We ran DFT (r2SCAN) on Y4Pt2O in P21/m and found that its 400–700 nm absorption cross section per volume of a sphere in water in the small-particle limit is 27 μm²/μm³ and its 700–1350 nm absorption cross section per volume of a sphere in water in the small-particle limit is 7.3 μm²/μm³.
We ran DFT (r2SCAN) on Zr5InSn3 in P63/mcm and found that its 400–700 nm absorption cross section per volume of a sphere in water in the small-particle limit is 14 μm²/μm³ and its 700–1350 nm absorption cross section per volume of a sphere in water in the small-particle limit is 5.2 μm²/μm³.
When Co2PtSe6 in C2/m is calculated with r²SCAN+rVV10, the 400–700 nm absorption cross section per volume of a sphere in water in the small-particle limit is 15 μm²/μm³ and the 700–1350 nm absorption cross section per volume of a sphere in water in the small-particle limit is 6.8 μm²/μm³.
We ran DFT (r2SCAN) on Ti4CN3 in Pm-3m and found that its 400–700 nm absorption cross section per volume of a sphere in water in the small-particle limit is 28 μm²/μm³ and its 700–1350 nm absorption cross section per volume of a sphere in water in the small-particle limit is 6.0 μm²/μm³.
We ran DFT (r2SCAN) on Y5Si3H in P63/mcm and found that its 400–700 nm absorption cross section per volume of a sphere in water in the small-particle limit is 15 μm²/μm³ and its 700–1350 nm absorption cross section per volume of a sphere in water in the small-particle limit is 6.1 μm²/μm³.
When SrAgZnSn2 in I-4m2 is calculated with DFT (r2SCAN), the 400–700 nm absorption cross section per volume of a sphere in water in the small-particle limit is 12 μm²/μm³ and the 700–1350 nm absorption cross section per volume of a sphere in water in the small-particle limit is 7.5 μm²/μm³.
We ran DFT (r2SCAN) on Ag4ZnGa5 in C2/m and found that its 400–700 nm absorption cross section per volume of a sphere in water in the small-particle limit is 12 μm²/μm³ and its 700–1350 nm absorption cross section per volume of a sphere in water in the small-particle limit is 2.3 μm²/μm³.
We ran r²SCAN+rVV10 on Na3N in Pm-3m and found that its 400–700 nm absorption cross section per volume of a sphere in water in the small-particle limit is 22 μm²/μm³ and its 700–1350 nm absorption cross section per volume of a sphere in water in the small-particle limit is 9.6 μm²/μm³.
We ran DFT (r2SCAN) on MgAu2 in Cmcm and found that its 400–700 nm absorption cross section per volume of a sphere in water in the small-particle limit is 33 μm²/μm³ and its 700–1350 nm absorption cross section per volume of a sphere in water in the small-particle limit is 2.4 μm²/μm³.
We ran r²SCAN+rVV10 on RbRhIrSb2 in I-4m2 and found that its 400–700 nm absorption cross section per volume of a sphere in water in the small-particle limit is 17 μm²/μm³ and its 700–1350 nm absorption cross section per volume of a sphere in water in the small-particle limit is 5.8 μm²/μm³.
We ran DFT (r2SCAN) on BaMg7Ag5 in Imm2 and found that its 400–700 nm absorption cross section per volume of a sphere in water in the small-particle limit is 25 μm²/μm³ and its 700–1350 nm absorption cross section per volume of a sphere in water in the small-particle limit is 2.1 μm²/μm³.
When YRhGe3 in I4mm is calculated with DFT (r2SCAN), the 400–700 nm absorption cross section per volume of a sphere in water in the small-particle limit is 11 μm²/μm³ and the 700–1350 nm absorption cross section per volume of a sphere in water in the small-particle limit is 3.9 μm²/μm³.
We ran DFT (r2SCAN) on NbCoRuGa in F-43m and found that its 400–700 nm absorption cross section per volume of a sphere in water in the small-particle limit is 5.8 μm²/μm³ and its 700–1350 nm absorption cross section per volume of a sphere in water in the small-particle limit is 3.0 μm²/μm³.
We ran r²SCAN+rVV10 on RbMo3Te3 in P63/m and found that its 400–700 nm absorption cross section per volume of a sphere in water in the small-particle limit is 6.8 μm²/μm³ and its 700–1350 nm absorption cross section per volume of a sphere in water in the small-particle limit is 1.5 μm²/μm³.
When Ta2NiS5 (tantalum nickel sulfide) in Cmcm is calculated with r²SCAN+rVV10, the 400–700 nm absorption cross section per volume of a sphere in water in the small-particle limit is 11 μm²/μm³ and the 700–1350 nm absorption cross section per volume of a sphere in water in the small-particle limit is 2.9 μm²/μm³.
We ran DFT (r2SCAN) on ThSi2 (thorium disilicide) in I41/amd and found that its 400–700 nm absorption cross section per volume of a sphere in water in the small-particle limit is 16 μm²/μm³ and its 700–1350 nm absorption cross section per volume of a sphere in water in the small-particle limit is 3.6 μm²/μm³.